{"compound": "tetragonal Y7Sn3C2 (yttrium tin carbide)", "space_group": "I4/mmm", "method": "DFT-r2SCAN", "CIE 1976 lightness": 73, "a* (CIELAB colour)": 1, "b* coordinate in CIELAB colour space": 5, "C* (CIELAB color)": 5}
{"compound": "tetragonal La3Nb2P2N4", "space_group": "I4/mmm", "method": "DFT-r2SCAN", "CIE 1976 lightness": 70, "a* (CIELAB colour)": 1, "b* coordinate in CIELAB colour space": 3, "C* (CIELAB color)": 3}
{"compound": "cubic MgBe13 intermetallic", "space_group": "Fm-3c", "method": "DFT-r2SCAN", "CIE 1976 lightness": 83, "a* (CIELAB colour)": -5, "b* coordinate in CIELAB colour space": 1, "C* (CIELAB color)": 5}
{"compound": "trigonal Pb2Bi2Te5 (lead bismuth telluride)", "space_group": "P-3m1", "method": "r2SCAN+rVV10", "CIE 1976 lightness": 82, "a* (CIELAB colour)": 1, "b* coordinate in CIELAB colour space": -6, "C* (CIELAB color)": 6}
{"compound": "HfMoCo4", "space_group": "F-43m", "method": "DFT-r2SCAN", "CIE 1976 lightness": 81, "a* (CIELAB colour)": 3, "b* coordinate in CIELAB colour space": 0.00, "C* (CIELAB color)": 3}
{"compound": "monoclinic Zn7Ga5 intermetallic", "space_group": "C2/m", "method": "DFT-r2SCAN", "CIE 1976 lightness": 94, "a* (CIELAB colour)": -1, "b* coordinate in CIELAB colour space": -2, "C* (CIELAB color)": 2}
{"compound": "BaCuSn2", "space_group": "Cmcm", "method": "DFT-r2SCAN", "CIE 1976 lightness": 77, "a* (CIELAB colour)": 2, "b* coordinate in CIELAB colour space": -4, "C* (CIELAB color)": 5}
{"compound": "WRh4Pt4", "space_group": "I4/mmm", "method": "DFT-r2SCAN", "CIE 1976 lightness": 88, "a* (CIELAB colour)": -1, "b* coordinate in CIELAB colour space": 1, "C* (CIELAB color)": 1}
{"compound": "hexagonal Ca5In3 intermetallic", "space_group": "P-62m", "method": "DFT-r2SCAN", "CIE 1976 lightness": 76, "a* (CIELAB colour)": 5, "b* coordinate in CIELAB colour space": 8, "C* (CIELAB color)": 9}
{"compound": "monoclinic LaAgAl4 intermetallic", "space_group": "C2/m", "method": "DFT-r2SCAN", "CIE 1976 lightness": 85, "a* (CIELAB colour)": -1, "b* coordinate in CIELAB colour space": 3, "C* (CIELAB color)": 3}
{"compound": "trigonal ordered Sr0.75Ca0.25Al2", "space_group": "P3m1", "method": "DFT-r2SCAN", "CIE 1976 lightness": 80, "a* (CIELAB colour)": 1, "b* coordinate in CIELAB colour space": -1, "C* (CIELAB color)": 1}
{"compound": "tetragonal TiNb5Sb2 (titanium niobium antimonide)", "space_group": "P-4m2", "method": "DFT-r2SCAN", "CIE 1976 lightness": 80, "a* (CIELAB colour)": -1, "b* coordinate in CIELAB colour space": 2, "C* (CIELAB color)": 2}
{"compound": "hexagonal SrPt2Cu3 intermetallic", "space_group": "P6/mmm", "method": "DFT-r2SCAN", "CIE 1976 lightness": 77, "a* (CIELAB colour)": 2, "b* coordinate in CIELAB colour space": 4, "C* (CIELAB color)": 5}
{"compound": "tetragonal Pd7SnSi2 (palladium tin silicide)", "space_group": "I4/mmm", "method": "DFT-r2SCAN", "CIE 1976 lightness": 80, "a* (CIELAB colour)": -1, "b* coordinate in CIELAB colour space": 2, "C* (CIELAB color)": 2}
{"compound": "Nb2CAs MAX phase", "method": "DFT-r2SCAN", "CIE 1976 lightness": 77, "a* (CIELAB colour)": 1, "b* coordinate in CIELAB colour space": 6, "C* (CIELAB color)": 7}
{"compound": "CaGa2Al", "space_group": "Pnma", "method": "DFT-r2SCAN", "CIE 1976 lightness": 78, "a* (CIELAB colour)": -2, "b* coordinate in CIELAB colour space": -4, "C* (CIELAB color)": 4}
{"compound": "orthorhombic ScFeB4 (scandium iron boride)", "space_group": "Pbam", "method": "DFT-r2SCAN", "CIE 1976 lightness": 72, "a* (CIELAB colour)": 2, "b* coordinate in CIELAB colour space": 0.00, "C* (CIELAB color)": 2}
{"compound": "Ti2IrPd", "space_group": "P4/mmm", "method": "DFT-r2SCAN", "CIE 1976 lightness": 78, "a* (CIELAB colour)": 4, "b* coordinate in CIELAB colour space": 4, "C* (CIELAB color)": 5}
{"compound": "tetragonal ScCu4Si2 (scandium copper silicide)", "space_group": "P42/mnm", "method": "DFT-r2SCAN", "CIE 1976 lightness": 76, "a* (CIELAB colour)": -1, "b* coordinate in CIELAB colour space": 6, "C* (CIELAB color)": 6}
{"compound": "Ba7Al13", "space_group": "P-3m1", "method": "DFT-r2SCAN", "CIE 1976 lightness": 79, "a* (CIELAB colour)": -2, "b* coordinate in CIELAB colour space": -1, "C* (CIELAB color)": 2}
{"compound": "tetragonal La2YRh4As3 (lanthanum yttrium rhodium arsenide)", "space_group": "P-4m2", "method": "DFT-r2SCAN", "CIE 1976 lightness": 75, "a* (CIELAB colour)": -2, "b* coordinate in CIELAB colour space": 0.00, "C* (CIELAB color)": 2}
{"compound": "tetragonal ordered Nb2W2.5Mo0.5", "space_group": "P4/mmm", "method": "DFT-r2SCAN", "CIE 1976 lightness": 80, "a* (CIELAB colour)": 1, "b* coordinate in CIELAB colour space": 2, "C* (CIELAB color)": 3}
{"compound": "B33 HfNi", "space_group": "Cmcm", "method": "DFT-r2SCAN", "CIE 1976 lightness": 78, "a* (CIELAB colour)": 0.00, "b* coordinate in CIELAB colour space": 2, "C* (CIELAB color)": 2}
{"compound": "orthorhombic Pt2InGe (platinum indium germanide)", "space_group": "Pbcm", "method": "DFT-r2SCAN", "CIE 1976 lightness": 78, "a* (CIELAB colour)": 2, "b* coordinate in CIELAB colour space": 1, "C* (CIELAB color)": 2}
{"compound": "orthorhombic Ni2Rh intermetallic", "space_group": "Immm", "method": "DFT-r2SCAN", "CIE 1976 lightness": 87, "a* (CIELAB colour)": 1, "b* coordinate in CIELAB colour space": 0.00, "C* (CIELAB color)": 1}
{"compound": "orthorhombic Zr2Zn3Al3 intermetallic", "space_group": "Pmmm", "method": "DFT-r2SCAN", "CIE 1976 lightness": 76, "a* (CIELAB colour)": -2, "b* coordinate in CIELAB colour space": -1, "C* (CIELAB color)": 2}
{"compound": "trigonal La3CO2", "space_group": "P-3m1", "method": "DFT-r2SCAN", "CIE 1976 lightness": 51, "a* (CIELAB colour)": 0.00, "b* coordinate in CIELAB colour space": 4, "C* (CIELAB color)": 4}
{"compound": "Ta4In", "space_group": "C2/m", "method": "DFT-r2SCAN", "CIE 1976 lightness": 79, "a* (CIELAB colour)": -1, "b* coordinate in CIELAB colour space": 3, "C* (CIELAB color)": 3}
{"compound": "tetragonal TiNbFe2 intermetallic", "space_group": "P4/mmm", "method": "DFT-r2SCAN", "CIE 1976 lightness": 77, "a* (CIELAB colour)": 1, "b* coordinate in CIELAB colour space": 1, "C* (CIELAB color)": 1}
{"compound": "rhombohedral Sc2MgPd4Al intermetallic", "space_group": "R-3m", "method": "DFT-r2SCAN", "CIE 1976 lightness": 71, "a* (CIELAB colour)": 4, "b* coordinate in CIELAB colour space": 10, "C* (CIELAB color)": 11}
{"compound": "tetragonal Sc2CoAl4Ge2 (scandium cobalt aluminum germanide)", "space_group": "I4/mmm", "method": "DFT-r2SCAN", "CIE 1976 lightness": 73, "a* (CIELAB colour)": 0.00, "b* coordinate in CIELAB colour space": 0.00, "C* (CIELAB color)": 0.00}
{"compound": "tetragonal Sr2NiAgN (strontium nickel silver nitride)", "space_group": "P4/mmm", "method": "DFT-r2SCAN", "CIE 1976 lightness": 73, "a* (CIELAB colour)": 0.00, "b* coordinate in CIELAB colour space": 0.00, "C* (CIELAB color)": 0.00}